Calculated properties

In<sub>2</sub>GeI<sub>8</sub> (C2/m, monoclinic) was studied in r²SCAN+rVV10, where its conventional cell volume (22 atoms) equals 912.6 Å³.

Within r²SCAN+rVV10, AsPSe<sub>3</sub> (Ima2, orthorhombic) is found to have a conventional cell volume of 772.0 Å³ and a number of atoms in the cell of 20.

Co<sub>4</sub>Cu<sub>5</sub> (I4/mmm, tetragonal) was studied in HSE06, where its conventional cell volume equals 220.6 Å³ and its number of formula units Z equals 2.

Zn<sub>2</sub>ScGa<sub>3</sub>O<sub>8</sub> (R-3m, rhombohedral) was studied in r²SCAN+D3(BJ)-ATM, where its conventional cell volume (hexagonal axes) equals 447.1 Å³ and its number of atoms in the cell equals 42.

TiReS<sub>3</sub>Se (R3m, rhombohedral) was studied in r²SCAN+rVV10, where its conventional cell volume (hexagonal axes, Z = 3) equals 337.3 Å³.

Within mBEEF, Ti2VAu (P4/mmm) is found to have a conventional cell volume (4 atoms) of 62.46 Å³ and a volume per atom of 15.62 Å³.

Within PBEsol, Ba<sub>2</sub>SO (P-4m2, tetragonal) is found to have a conventional cell volume of 129.9 Å³ and a number of atoms in the cell of 4.

Within r2SCAN, Ti<sub>2</sub>Al (Cmcm, orthorhombic) is found to have a conventional cell volume (Z = 4) of 197.9 Å³ and a volume per atom of 16.49 Å³.

CuSbF<sub>4</sub> (R-3m, rhombohedral) was studied in PBE, where its conventional cell volume (hexagonal axes) equals 256.0 Å³ and its number of atoms in the cell equals 18.

Within r2SCAN, MnGe (P213) is found to have a conventional cell volume of 114.9 Å³, a number of formula units Z of 4 and a volume per atom of 14.36 Å³.

NiCdTi<sub>2</sub>O<sub>6</sub> (R3, rhombohedral) was studied in PBEsol, where its conventional cell volume (hexagonal axes, Z = 3) equals 321.1 Å³.

Within HSEsol, RbPb26Se26F (R3m) is found to have a conventional cell volume (hexagonal axes, Z = 3) of 4594 Å³.

Within PBEsol, Ti<sub>3</sub>RuZn<sub>4</sub> (P4/mmm, tetragonal) is found to have a conventional cell volume of 117.2 Å³ and a number of atoms in the cell of 8.

Within PET-OMat-S (machine-learned potential), NbNi<sub>5</sub>Mo<sub>6</sub> (Immm, orthorhombic) is found to have a conventional cell volume (Z = 2) of 335.4 Å³ and a volume per atom of 13.97 Å³.

Within PET-OMat-S (machine-learned potential), B2 AuCd (Pm-3m, cubic) is found to have a conventional cell volume of 39.00 Å³ and a number of formula units Z of 1.

K<sub>4</sub>(B<sub>3</sub>H<sub>8</sub>)<sub>2</sub>(B<sub>12</sub>H<sub>12</sub>) (C2/m, monoclinic) was studied in r2SCAN, where its conventional cell volume equals 1074 Å³, its number of atoms in the cell equals 100 and its volume per atom equals 10.74 Å³.

CsBaTaTe<sub>4</sub> (P2<sub>1</sub>/m, monoclinic) was studied in PBE, where its conventional cell volume equals 628.7 Å³, its number of formula units Z equals 2 and its volume per atom equals 44.91 Å³.

Cs2SiF2Br2Cl2 (Fmmm) was studied in r2SCAN, where its conventional cell volume equals 1082 Å³ and its number of atoms in the cell equals 36.

MnFe2V3O12 (Cc) was studied in r²SCAN+U, where its conventional cell volume (Z = 4) equals 751.0 Å³.

Within r2SCAN, PdInSb (P4<sub>2</sub>/mmc, tetragonal) is found to have a conventional cell volume (Z = 2) of 136.5 Å³ and a volume per atom of 22.75 Å³.

Within PET-OMat-S (machine-learned potential), Ta<sub>2</sub>VC<sub>2</sub> (R-3m, rhombohedral) is found to have a conventional cell volume (hexagonal axes, 15 atoms) of 180.5 Å³.

TaTiSi (P4/mbm) was studied in PBEsol, where its conventional cell volume equals 185.1 Å³ and its number of formula units Z equals 4.

CaAuAl6 (P4/mmm) was studied in PBEsol, where its conventional cell volume equals 156.6 Å³ and its number of atoms in the cell equals 8.

Within HSE12, MgHgS<sub>2</sub> (P3m1, trigonal) is found to have a conventional cell volume (8 atoms) of 193.7 Å³ and a volume per atom of 24.21 Å³.

AgSn (P2/m, monoclinic) was studied in PBEsol, where its conventional cell volume equals 125.6 Å³ and its number of atoms in the cell equals 6.

Mn<sub>3</sub>HF<sub>5</sub> (Cmmm, orthorhombic) was studied in r²SCAN+U, where its conventional cell volume equals 458.3 Å³, its number of formula units Z equals 4 and its volume per atom equals 12.73 Å³.

monoclinic SmAg2Zn (C2/c, #15) was studied in PET-OMat-S (machine-learned potential), where its conventional cell volume equals 336.8 Å³ and its number of formula units Z equals 4.

Within r²SCAN+rVV10, KSrTa<sub>2</sub>O<sub>6</sub> (P4/mmm, tetragonal) is found to have a conventional cell volume (Z = 1) of 128.0 Å³.

Within PET-MAD-S 1.6 (machine-learned potential), Hg<sub>2</sub>SeTe (P3m1, trigonal) is found to have a conventional cell volume of 130.8 Å³, a number of atoms in the cell of 4 and a volume per atom of 32.69 Å³.

Within r2SCAN, RuPdSi<sub>2</sub> (Fm-3m, cubic) is found to have a conventional cell volume of 211.2 Å³ and a number of atoms in the cell of 16.

Mg<sub>4</sub>ZnS<sub>5</sub> (I-4m2, tetragonal) was studied in PBEsol, where its conventional cell volume equals 437.1 Å³ and its number of formula units Z equals 2.

AlAs was studied in HSE06, where its conventional cell volume equals 183.6 Å³ and its number of formula units Z equals 4.